Simulation summary

crystal  symmetry  method  remark  result
orthorhombic Pb₃HgSn₂Te₆  Amm2  rev-vdW-DF2  -  unit-cell volume 823.9 Å³; number of formula units Z 2; volume per atom 34.33 Å³
cubic La₃₂N₃₁S  Pm-3m  r2SCAN  -  unit-cell volume (64 atoms) 1206 Å³; volume per atom 18.85 Å³
orthorhombic CoCu₂Al₂  Imm2  EAM (force field)  doubtful: it relaxed to a cell whose proportions differ from the given one's by over 8%  unit-cell volume 137.2 Å³; number of atoms in the cell 10; volume per atom 13.71 Å³
Sc3Ni2Zn  P4/mmm  r2SCAN  -  unit-cell volume 99.02 Å³; number of formula units Z 1
rock-salt PbSe  Fm-3m  HSEsol  -  unit-cell volume 226.7 Å³; number of formula units Z 4; volume per atom 28.34 Å³
trigonal LiRhO₂  P-3m1  r2SCAN+rVV10  -  unit-cell volume (4 atoms) 38.20 Å³; volume per atom 9.550 Å³
monoclinic Cd₃SSeTe  Cm  PET-MAD-S 1.6 (machine-learned potential)  -  unit-cell volume (Z = 2) 354.9 Å³
hexagonal Be₃As₂  P6₃/mmc  PBEsol  -  unit-cell volume 151.6 Å³; number of formula units Z 2; volume per atom 15.16 Å³
rhombohedral SrPbAc₂O₆  R3  r2SCAN  -  unit-cell volume (hexagonal axes, Z = 3) 515.1 Å³
AgZnPO4  I-4  PBEsol  -  unit-cell volume 196.4 Å³; number of atoms in the cell 14; volume per atom 14.03 Å³
bct Si  I4/mmm  r2SCAN+rVV10  -  unit-cell volume 169.4 Å³; number of atoms in the cell 8
orthorhombic HfMoGa  Imma  PET-MAD-S 1.6 (machine-learned potential)  -  unit-cell volume (Z = 4) 208.2 Å³
monoclinic AlGaSbAs  Cm  r2SCAN  -  unit-cell volume 415.8 Å³; number of atoms in the cell 16; volume per atom 25.99 Å³
LuNiO3  Pnma  r2SCAN  -  unit-cell volume (20 atoms) 204.0 Å³; volume per atom 10.20 Å³
half-Heusler ScNiSb  F-43m  PBEsol  -  unit-cell volume (Z = 4) 220.0 Å³
rhombohedral Ni₂Rh₃O₈  R-3m  r2SCAN+U  -  unit-cell volume (hexagonal axes, Z = 3) 453.2 Å³
Zr4InAlC2  P-6m2  r2SCAN  -  unit-cell volume 143.1 Å³; number of formula units Z 1
monoclinic Y₃AlN₄  Cm  r2SCAN  -  unit-cell volume (16 atoms) 251.7 Å³
tetragonal SbH₄Br  P4/nmm  HSE06+D3  -  unit-cell volume 183.8 Å³; number of formula units Z 2
CNAS (Ca₃Al₃NbSi₂O₁₄)  -  r2SCAN  -  unit-cell volume (Z = 1) 273.0 Å³; volume per atom 11.87 Å³
tetragonal YInN₂  I4/mmm  SevenNet-0 (machine-learned potential)  -  unit-cell volume (32 atoms) 448.6 Å³
PtCoO₂ delafossite  -  PBE  -  unit-cell volume (hexagonal axes, 12 atoms) 127.0 Å³
tetragonal Ca₃Fe₂O₄Cl₂  I4/mmm  PET-OMat-S (machine-learned potential)  -  unit-cell volume 341.1 Å³; number of formula units Z 2
zinc-blende BeS  F-43m  r2SCAN  -  unit-cell volume 116.3 Å³; number of atoms in the cell 8
orthorhombic ScNbH₂  Pmmm  MACE-MPA-0 (machine-learned potential)  -  unit-cell volume (Z = 1) 46.22 Å³
RhPt3  Pm-3m  vdW-DF  -  unit-cell volume 63.76 Å³; number of formula units Z 1; volume per atom 15.94 Å³
CaZr3O  Cmcm  r2SCAN  -  unit-cell volume (20 atoms) 416.0 Å³
orthorhombic FeCo₂Si₂  Pmma  MACE-MPA-0 (machine-learned potential)  -  unit-cell volume (Z = 2) 118.4 Å³
Ni2GeSi  Pmc21  r2SCAN  -  unit-cell volume 100.8 Å³; number of atoms in the cell 8
trigonal Hg₂ZnSSe₂  P3m1  r2SCAN  -  unit-cell volume (Z = 2) 312.1 Å³
hexagonal AlCu₇  P-6m2  PBEsol  -  unit-cell volume 93.42 Å³; number of formula units Z 1
trigonal NbW₃CrN₅  P3m1  MACE-MPA-0 (machine-learned potential)  -  unit-cell volume (10 atoms) 98.41 Å³